Simulation summary

Q: What does LDA give for NaAuTe (space group P6$_3$/mmc)?
A: The cell volume is 148.3 Å³ and the number of atoms in the cell is 6.

Task: estimate the r2SCAN result for Sc3PbB (space group Pm-3m).
Answer: volume of the unit cell (5 atoms) 101.9 Å³

Q: What does r2SCAN give for MnIr (space group P$\bar{6}$m2)?
A: The unit-cell volume is 27.86 Å³ and the number of formula units Z is 1.

Task: estimate the PET-OMat-S (machine-learned potential) result for La4Y6Pd3Pt (space group P1).
Answer: conventional cell volume 398.7 Å³ and number of formula units Z 1

Q: What does HSE06 give for AgYS2 (space group R3m)?
A: The volume of the unit cell (hexagonal axes) is 285.2 Å³, the number of atoms in the cell is 12 and the volume per atom is 23.76 Å³.

Task: estimate the r2SCAN result for Y$_3$Ru (space group Pnma).
Answer: cell volume V (16 atoms) 429.8 Å³ and volume per atom 26.86 Å³

Q: What does PBEsol give for TaW$_3$ (space group P4/mmm)?
A: The cell volume V (Z = 1) is 64.27 Å³.

Task: estimate the PBE result for Ca$_2$N$_3$ (space group R$\bar{3}$m).
Answer: unit-cell volume (hexagonal axes) 241.9 Å³ and number of formula units Z 3

Q: What does PBEsol give for PtSnSe (space group Pca2$_1$)?
A: The cell volume V is 246.5 Å³, the number of atoms in the cell is 12 and the volume per atom is 20.54 Å³.

Q: What does PBEsol give for ZrTiVN$_4$ (space group Cmc2$_1$)?
A: The unit cell volume is 275.4 Å³ and the number of formula units Z is 4.

Q: What does EAM (force field) give for W$_3$Co$_3$Al$_2$ (space group R32)?
A: The unit cell volume (hexagonal axes, 24 atoms) is 358.0 Å³.

Task: estimate the LAK result for wurtzite AlSb (space group P6$_3$mc).
Answer: unit-cell volume (Z = 2) 123.1 Å³

Q: What does MACE-MPA-0 (machine-learned potential) give for YIn$_3$O$_6$ (space group R3)?
A: The unit cell volume (hexagonal axes) is 410.8 Å³ and the number of atoms in the cell is 30.

Task: estimate the revPBE result for RhSi (space group P2$_1$/c).
Answer: unit cell volume (Z = 4) 108.7 Å³

Q: What does LDA give for half-Heusler MgCuBi (space group F-43m)?
A: The unit cell volume (Z = 4) is 244.7 Å³.

Task: estimate the r2SCAN result for ZrTiPd$_2$Cu$_2$In$_2$ (space group P$\bar{4}$m2).
Answer: volume of the unit cell 131.4 Å³, number of formula units Z 1 and volume per atom 16.42 Å³

Q: What does LDA give for NaZn$_2$Ga$_2$ (space group I4/mmm)?
A: The volume of the conventional unit cell (Z = 2) is 175.9 Å³.

Q: What does PET-OMAD-S (machine-learned potential) give for ZrHf$_3$CN$_3$ (space group Amm2)?
A: The unit cell volume is 186.9 Å³, the number of atoms in the cell is 16 and the volume per atom is 11.68 Å³.

Q: What does PBEsol give for B2 NiAl (space group Pm-3m)?
A: The unit cell volume is 23.46 Å³, the number of formula units Z is 1 and the volume per atom is 11.73 Å³.

Q: What does r2SCAN give for KGe$_3$TaO$_9$ (space group P$\bar{6}$c2)?
A: The conventional cell volume is 432.3 Å³ and the number of atoms in the cell is 28.

Task: estimate the r2SCAN result for CuCd$_2$ScTe$_4$ (space group I$\bar{4}$2m).
Answer: volume of the unit cell 524.1 Å³, number of formula units Z 2 and volume per atom 32.76 Å³

Q: What does PET-OMAD-S (machine-learned potential) give for GeO2 (space group I41/amd)?
A: The unit cell volume is 125.8 Å³ and the number of formula units Z is 4.

Task: estimate the PBE result for TiTaV$_4$ (space group F$\bar{4}$3m).
Answer: conventional cell volume 359.8 Å³ and number of atoms in the cell 24

Q: What does PET-OMAD-S (machine-learned potential) give for Ca$_2$Pt$_3$Zn (space group R$\bar{3}$m)?
A: The cell volume V (hexagonal axes, Z = 3) is 324.6 Å³.

Q: What does PBE give for Tm$_3$Nd$_2$Co$_2$In$_4$ (space group Pbam)?
A: The unit cell volume is 521.6 Å³, the number of formula units Z is 2 and the volume per atom is 23.71 Å³.

Q: What does PBE give for 3C-Ag?
A: The cell volume V (4 atoms) is 71.32 Å³ and the volume per atom is 17.83 Å³.

Q: What does PBEsol give for hexagonal La$_2$O$_3$?
A: The unit-cell volume is 79.69 Å³ and the number of formula units Z is 1.

Task: estimate the r2SCAN result for NiAl$_2$ (space group P$\bar{3}$m1).
Answer: conventional cell volume (3 atoms) 40.23 Å³

Task: estimate the r2SCAN result for GeWO$_5$ (space group I4mm).
Answer: volume of the unit cell 225.6 Å³ and number of atoms in the cell 14

Q: What does r2SCAN give for CeGdOs2P2O2 (space group P4mm)?
A: The unit-cell volume is 129.8 Å³ and the number of atoms in the cell is 8.

Q: What does r2SCAN give for δ-TiH$_2$ (space group Fm$\bar{3}$m)?
A: The unit cell volume is 85.44 Å³ and the number of atoms in the cell is 12.

Q: What does PBEsol give for EuAgTeF (space group P4/nmm)?
A: The conventional cell volume is 168.2 Å³ and the number of atoms in the cell is 8.